Simulation summary

SnSi2 (P3m1, #156) by PET-OMat-S (machine-learned potential) => volume of the conventional unit cell 302.7 Å³, number of formula units Z 4
TaAl (P4/mmm, #123) by PBE => volume of the conventional unit cell (Z = 1) 33.65 Å³
RbZr4O2N3 (R-3m, #166) by r2SCAN => unit-cell volume (hexagonal axes, Z = 3) 404.1 Å³, volume per atom 13.47 Å³
Hg2ZnTe3 (Cc, #9) by PBEsol => unit cell volume (24 atoms) 770.4 Å³
SrCaPb2TeSeS2 (Pm) by PBEsol => unit cell volume 225.0 Å³, number of atoms in the cell 8, volume per atom 28.12 Å³
Na2KPS4 (I-42m) by PET-OMat-S (machine-learned potential) => unit cell volume 412.2 Å³, number of formula units Z 2
MgS2 (R-3m, #166) by r2SCAN => cell volume (hexagonal axes) 184.7 Å³, number of atoms in the cell 9
Ca3SiO (Imma, #74) by PBEsol => unit cell volume (Z = 4) 406.5 Å³
ScCuSSe (C2/m, #12) by HSE06 => volume of the conventional unit cell 318.2 Å³, number of atoms in the cell 16
LaInGaSn (Pmmm, #47) by LDA => unit-cell volume 95.73 Å³, number of formula units Z 1
CrRu5Al4 (P4/mmm) by r2SCAN => unit cell volume (10 atoms) 132.0 Å³
YAgAl (P-6m2, #187) by r²SCAN+D3(BJ)-ATM => unit cell volume 128.1 Å³, number of atoms in the cell 6
C14H18N4O2S2Si (C2, #5) by r²SCAN+rVV10 => unit cell volume (82 atoms) 838.0 Å³
Rh3In2Ge5 (I4/mmm, #139) by r2SCAN => unit cell volume (40 atoms) 700.4 Å³
InAgBr2 (R3m, #160) by PBEsol => unit cell volume (hexagonal axes, 12 atoms) 423.1 Å³
La3RhTe2 (I4/mmm, #139) by PBEsol => cell volume V (12 atoms) 368.3 Å³, volume per atom 30.69 Å³
Na3Sr3AsSb2 (P-62m, #189) by PBEsol+D3(BJ) => unit-cell volume (9 atoms) 253.0 Å³, volume per atom 28.11 Å³
SiC2As4 (Pn-3m) by r2SCAN => conventional cell volume (Z = 2) 978.6 Å³
Mg2CdZnO4 (P-4m2) by PBEsol => unit cell volume 102.8 Å³, number of formula units Z 1
Fe2Co2Al (R-3m, #166) by HISS => unit-cell volume (hexagonal axes, Z = 3) 185.0 Å³, volume per atom 12.33 Å³
MoCr4C4N (P321, #150) by r2SCAN => cell volume (Z = 3) 257.7 Å³
α′-CoFe by LDA => cell volume (Z = 1) 21.09 Å³
Ge3SiTe4 (Pmn2_1, #31) by r²SCAN+rVV10 => volume of the conventional unit cell 421.1 Å³, number of formula units Z 2
ordered MnFeHf0.5Zr0.5Si2 (C222, #21) by HSE06 => conventional cell volume 298.9 Å³, number of atoms in the cell 20